Computed values

According to r2SCAN meta-GGA, ScFe2B2 [I4/mmm] has an interband ε2 (3 eV) of 15 and an interband ε2 (5 eV) of 7.2.

According to MACE-MPA-0 (machine-learned potential), Ag2SeI4 [I4/m, #87] has a formation energy of -0.26 eV/atom.

At the HSE06 hybrid DFT level, the Va_Ni^{×} defect in HMnNiO3 [Cmc21, #36] (24-atom host supercell) shows a calculated widest gap near the Fermi level of 1.038 eV, a calculated gap between filled and empty levels of 0.671 eV, a net spin moment of the cell of 2 μB and a largest spin moment on one atom of 3.701 μB.

According to r2SCAN meta-GGA, ordered Hf0.5Zr1.5Pt [P4mm, #99] has a field gradient's asymmetry (Hf) of 0.00.

At the r2SCAN meta-GGA level, RuAl5 [P-62m, #189] shows a reflectance (450 nm) of 63 %, a reflectance (550 nm) of 60 %, a reflectance (633 nm) of 59 % and a reflectance (650 nm) of 60 %.

At the r2SCAN+rVV10 with HSE06 band edges level, the I-42d CuBS2(110)/I4/mmm Na2HgO2(110) heterojunction shows a valence offset (film less substrate) of 1.40 eV and a conduction offset (film less substrate) of 1.34 eV.

At the r2SCAN meta-GGA level, the ZrSnTe(100) surface [P4/nmm, #129] (outermost layer ZrSnTe, subsurface ZrSnTe) shows a tensile surface stress averaged over directions of 1.0 N/m.

At the r2SCAN meta-GGA level, the Sc5Bi3S(0001) surface [P63/mcm, #193] (outermost layer half a layer of Sc2S, subsurface Sc3Bi3) shows a work function of 3.11 eV.

At the TM level, Be2Sn2BiSb3 [C2, #5] (remark: doubtful: it includes the strain energy of another functional's geometry) shows a formation energy of 0.10 eV/atom.

According to optB88-vdW, C8H10N2 [P21/c, #14] (under 8 GPa) has a hole mass (harmonic mean over directions) of 1.276 m_e.

At the r2SCAN+rVV10 level, Cm2Cu2I [P-6m2, #187] shows a calculated band gap of 0.00 eV.

At the r2SCAN and r2SCAN+rVV10 level, MgCd2Se3 [Imm2, #44] (remark: signs depend on the cell's orientation) shows a Pockels coefficient (r51) of 3.01 pm/V, a Pockels coefficient (r13) of 2.99 pm/V, a Pockels coefficient (r42) of -2.80 pm/V, a Pockels coefficient (r23) of -2.67 pm/V and a Pockels coefficient (r33) of 0.09 pm/V.

According to rVV10, BClBrI [P21/m, #11] (under 3 GPa) has a lowest optical phonon at the zone centre (negative if imaginary) of 39.26 cm⁻¹.

At the r2SCAN meta-GGA level, the (100) face of nickel ditelluride (NiTe2) [Pa-3, #205] (outermost layer Te, subsurface Ni) shows an outer atoms move out from slab middle (Te) of 0.01 Å.

According to HSE06 hybrid DFT, MgGa2SnO6 [R3] has a mean electron effective mass of 0.27 m_e.

At the r2SCAN + SOC level, Li4PbSnO6 [C2] shows a valence spin splitting of 18 meV and a conduction spin splitting of 0.00 meV.